DFT results

Task: estimate the r²SCAN+rVV10 result for monoclinic InVTe2O8 (P2_1/c).
Answer: exfoliation energy (E_exf) 34.4 meV Å⁻², exfoliation energy per atom 66 meV/atom and ionization potential (IP) of the isolated layer 7.56 eV

Task: estimate the r²SCAN+rVV10 result for C10H8N6Se2Zn (Cmce).
Answer: exfoliation energy (E_exf) 18.1 meV Å⁻², exfoliation energy per atom 28 meV/atom, ionization potential (IP) of the isolated layer 5.29 eV and electron affinity of an isolated layer 3.23 eV

Task: estimate the r²SCAN+rVV10 result for monoclinic KLiSnS2 (C2/m).
Answer: exfoliation energy (E_exf) 18.7 meV Å⁻², exfoliation energy per atom 65 meV/atom and ionization potential (IP) of the isolated layer 5.05 eV

Task: estimate the r²SCAN+rVV10 result for monoclinic PdPtTe (C2/m).
Answer: exfoliation energy (E_exf) 24.5 meV Å⁻², exfoliation energy per atom 66 meV/atom, E_exf (lower-energy stacking) 31.5 meV Å⁻², N(E_F) of the monolayer 0.39 per eV per atom and monolayer work function 4.55 eV

Q: What does r²SCAN+rVV10 give for monoclinic ThIBr3 (C2/m)?
A: The exfoliation energy (E_exf) is 9.1 meV Å⁻², the exfoliation energy per atom is 47 meV/atom and the E_exf (lower-energy stacking) is 9.7 meV Å⁻².

Q: What does r²SCAN+rVV10 give for rhombohedral GaSbO3 (R-3)?
A: The exfoliation energy (E_exf) is 15.4 meV Å⁻², the exfoliation energy per atom is 34 meV/atom and the ionization potential (IP) of the isolated layer is 5.80 eV.

Q: What does r²SCAN+rVV10 give for PtCrSe4 (C2/m)?
A: The exfoliation energy (E_exf) is 28.6 meV Å⁻², the exfoliation energy per atom is 111 meV/atom, the E_exf (unrelaxed layer) is 37.4 meV Å⁻², the E_exf (lower-energy stacking) is 29.3 meV Å⁻² and the N(E_F) of the monolayer is 0.41 per eV per atom.